Computed values

Calculations on strontium palladium antimonide (SrPd2Sb) (space group Pnma, No. 62) with DFT-PBEsol yield a conventional cell volume of 349.8 Å³ and a number of atoms in the cell of 16.

With r2SCAN+rVV10, we obtain for K2HN (space group R3m, No. 160) a conventional cell volume (hexagonal axes) of 241.1 Å³ and a number of formula units Z of 3.

With SOGGA, we obtain for Heusler Co2FeGe (space group Fm-3m, No. 225) a conventional cell volume (16 atoms) of 178.7 Å³ and a volume per atom of 11.17 Å³.

Calculations on rubidium lithium beryllium chloride (RbLiBeCl4) (space group I-4, No. 82) with DFT-PBE yield a conventional cell volume (14 atoms) of 390.2 Å³.

Calculations on LiScInAl intermetallic (space group Pmmm, No. 47) with AM05 yield a conventional cell volume (Z = 1) of 76.01 Å³.

With DFT-r2SCAN, we obtain for YMgCo2Ni2 intermetallic (space group Imm2, No. 44) a conventional cell volume (Z = 2) of 171.8 Å³.

Calculations on Li2Au intermetallic (space group I4/mcm, No. 140) with SCAN yield a conventional cell volume of 207.0 Å³ and a number of formula units Z of 4.

Calculations on AlScB2N4 (space group Pm, No. 6) with DFT-PBEsol yield a conventional cell volume of 68.06 Å³ and a number of formula units Z of 1.

Calculations on Ni2Pt2Ge3Si (space group Pm, No. 6) with DFT-PBEsol yield a conventional cell volume of 115.1 Å³ and a number of formula units Z of 1.

Calculations on CuAl5 intermetallic (space group C2/m, No. 12) with DFT (LDA) yield a conventional cell volume of 178.4 Å³ and a number of atoms in the cell of 12.

With r2SCAN+rVV10, we obtain for rubidium platinum scandium sulfide (Rb3Pt2Sc3S10) (space group C2/m, No. 12) a conventional cell volume (Z = 2) of 893.5 Å³.

Calculations on α-tungsten hexachloride with RPBE (remark: it relaxed far from the starting structure) yield a conventional cell volume (hexagonal axes) of 939.8 Å³, a number of atoms in the cell of 21 and a volume per atom of 44.75 Å³.

With DFT (LDA), we obtain for MoOs2Ir2 intermetallic (space group R-3m, No. 166) a conventional cell volume (hexagonal axes, Z = 3) of 210.4 Å³.

Calculations on barium hexaboride (BaB6) (space group Pm-3m, No. 221) with DFT-PBEsol yield a conventional cell volume (Z = 1) of 76.90 Å³ and a volume per atom of 10.99 Å³.

Calculations on gold gallium telluride (AuGaTe2) (space group P-3m1, No. 164) with PET-OMat-S (machine-learned potential) yield a conventional cell volume (4 atoms) of 102.9 Å³.

Calculations on Ge2Te3 (space group C2/m, No. 12) with r2SCAN+rVV10 yield a conventional cell volume of 706.0 Å³ and a number of formula units Z of 4.

With r2SCAN+rVV10, we obtain for lanthanum zinc nickel sulfide (La2ZnNiS5) (space group I4/mmm, No. 139) a conventional cell volume of 709.9 Å³ and a number of formula units Z of 4.

With DFT-PBE, we obtain for lanthanum aluminum iron oxide (La4AlFe3O12) (space group Im-3m, No. 229) a conventional cell volume (40 atoms) of 459.3 Å³ and a volume per atom of 11.48 Å³.

Calculations on SrAc2Bi9 intermetallic (space group P4/mmm, No. 123) with r2SCAN+rVV10 yield a conventional cell volume (12 atoms) of 385.9 Å³.

Calculations on L12 Al3Pu with OFR2 yield a conventional cell volume of 74.79 Å³ and a number of atoms in the cell of 4.

With MS2, we obtain for β1-AlCu3 (space group Fm-3m, No. 225) a conventional cell volume (16 atoms) of 192.5 Å³.

With DFT-r2SCAN, we obtain for francium rubidium aluminum fluoride (FrRbAl2F8) (space group P4/mmm, No. 123) a conventional cell volume (Z = 2) of 358.6 Å³.

With r2SCAN+D3(BJ), we obtain for MoWS4 (space group P-6m2) a conventional cell volume (6 atoms) of 107.5 Å³.

With r2SCAN+rVV10, we obtain for RbGdZnSe3 (space group Cmcm) a conventional cell volume of 681.8 Å³ and a number of atoms in the cell of 24.

Calculations on Ga5N3Se3 (space group Pmm2, No. 25) with PET-OMAD-S (machine-learned potential) yield a conventional cell volume of 176.0 Å³ and a number of formula units Z of 1.

With DFT-PBEsol, we obtain for Sr2Ni2GeSi (space group P4mm) a conventional cell volume of 135.8 Å³, a number of formula units Z of 1 and a volume per atom of 22.63 Å³.

Calculations on copper tungsten oxide (Cu4WO5) (space group P42/mcm, No. 132) with DFT-r2SCAN yield a conventional cell volume of 256.8 Å³ and a number of atoms in the cell of 20.

With DFT-PBEsol, we obtain for cubic AlNaCs2F6 (space group Fm-3m, No. 225) a conventional cell volume of 630.0 Å³ and a number of atoms in the cell of 40.

With r2SCAN+rVV10, we obtain for Ge5Te6 (space group R-3m, No. 166) a conventional cell volume (hexagonal axes, 33 atoms) of 891.3 Å³.

With DFT (LDA), we obtain for HfPtNiGa (space group P-6m2) a conventional cell volume (8 atoms) of 120.5 Å³ and a volume per atom of 15.06 Å³.

With DFT-r2SCAN, we obtain for yttrium monophosphide (YP) (space group Fm-3m, No. 225) a conventional cell volume of 183.5 Å³, a number of atoms in the cell of 8 and a volume per atom of 22.94 Å³.

With r2SCAN+rVV10, we obtain for calcite-type InBO3 (space group R-3c) a conventional cell volume (hexagonal axes, 30 atoms) of 312.0 Å³ and a volume per atom of 10.40 Å³.